Simulation summary

When MoHgO4 [#15] is calculated with DFT-HSE06, the calculated band gap is 3.6 eV. When Rh6MnTi [#123] is calculated with DFT-r2SCAN, the largest spin moment within a sphere is 3.77 μB. When the (100) surface of InTaO4 [Cmmm] (10.1 Å film) is calculated with r²SCAN+D3(BJ)-ATM, the surface ionization energy is 6.7 eV. When ZrAl4SiO10 [#38] is calculated with B1WC, the calculated band gap is 6.2 eV. When Sn8GaLa2 [#123] is calculated with DFT-r2SCAN, the mean Bader charge (La) is 1.30 e, the mean Bader charge (Ga) is 0.04 e and the mean Bader charge (Sn) is -0.33 e. When LiCmF4 [#88] is calculated with DFT-HSE06, the calculated band gap is 7.5 eV. When RhInBa2O6 [#225] is calculated with DFT-r2SCAN, the field gradient Vzz (Ba) is 0.00 ×10²¹ V/m², the field gradient Vzz (In) is 0.00 ×10²¹ V/m², the field gradient Vzz (Rh) is 0.00 ×10²¹ V/m², the field gradient Vzz (O) is 11.4 ×10²¹ V/m², the field gradient's asymmetry (O) is 0.00 and the quadrupole coupling size (O) is 7.05 MHz. We ran DFT-r2SCAN on GeSi5C6 [#25] and found that its lowest optical phonon at the zone centre (negative if imaginary) is 178.1 cm⁻¹, its mean lattice thermal conductivity at 300 K is 195.0 W/(m K) and its mean lattice thermal conductivity at 300 K with a single isotope of each element is 238.3 W/(m K). We ran DFT-r2SCAN on Sn7Hf3O20 [#65] and found that its shear modulus is 100 GPa and its Young's modulus is 260 GPa. We ran DFT-HSE06 on GaIn2La3 [#164] (under uniaxial strain of +0.75% in the [11-20] direction) and found that its calculated band gap is 0.0 eV. We ran DFT-HSE06 on UPtCsO6 [#74] and found that its calculated band gap is 0.0 eV. We ran r²SCAN + spin-orbit coupling on InBiBa2Se5 [#36] and found that its undoped conductivity over relaxation time (a, 900 K) is 0.0039 ×10¹⁸ per Ω m s, its undoped conductivity over relaxation time (b, 900 K) is 0.00029 ×10¹⁸ per Ω m s and its undoped conductivity over relaxation time (c, 900 K) is 0.0014 ×10¹⁸ per Ω m s. We ran DFT-r2SCAN on the (0001) face of Al10Ni5Fe4 [#166] and found that its surface energy is 1.8 J/m². We ran DFT-r2SCAN on Y2RaF8 [#12] and found that its lattice thermal conductivity in its best direction at 300 K by the Boltzmann equation in r2SCAN is 3.43 W/(m K). When Pb3O6S [#63] is calculated with r²SCAN+rVV10, the electron density of states mass is 0.91 m_e, the effective density of conduction states at 300 K is 2.2e+19 per cm³, the distance to the next conduction band is 0.21 eV, the hole mass is 7.3 m_e, the hole density of states mass is 12 m_e and the effective density of valence states at 300 K is 1e+21 per cm³. When Pt4LaSi [#63] is calculated with DFT-r2SCAN, the field gradient Vzz (La) is 4.10 ×10²¹ V/m², the quadrupole coupling size (La) is 20.4 MHz, the highest NQR line (La) is 4.37 MHz, the field gradient Vzz (Si) is 2.97 ×10²¹ V/m² and the field gradient's asymmetry (Si) is 0.08. When holes in KNbS2 [P63/mmc] is calculated with HSE06 + spin-orbit coupling, the Seebeck coefficient at 300 K (doping 1e+18 per cm³) is 409 μV/K, the Seebeck coefficient at 300 K (doping 1e+19 per cm³) is 218 μV/K and the Seebeck coefficient at 300 K (doping 1e+21 per cm³) is 42 μV/K. We ran DFT-r2SCAN on LaCa2Si4 [#71] and found that its interband ε2 (0.5 eV) is 27, its interband ε2 (0.75 eV) is 28, its interband ε2 (1 eV) is 27, its interband ε2 (1.25 eV) is 19, its interband ε2 (1.5 eV) is 12 and its interband ε2 (2 eV) is 9.0. When a film of HfB2 on Si(110) is calculated with DFT-r2SCAN, the interface energy is 1.73 J/m². When MnAc6Si2S14 [#143] is calculated with r²SCAN+rVV10, the energy above hull is 0.0 meV/atom, the cohesive energy is 5.49 eV/atom, the density is 5.54 g/cm³ and the formation energy with spin-orbit coupling is -2.046 eV/atom. We ran PET-OMat-S (machine-learned potential) on TaV3Pt4 [Pmm2] and found that its lowest optical phonon at the zone centre (negative if imaginary) is 52.84 cm⁻¹. We ran DFT-r2SCAN on PbAu2 [#227] and found that its field gradient Vzz (Pb) is 0.00 ×10²¹ V/m². We ran DFT-r2SCAN on BaAu5In2 [Immm] and found that its calculated band gap is 0.0 eV. When RuPrGe [#129] is calculated with DFT-r2SCAN, the highest phonon energy is 31 meV.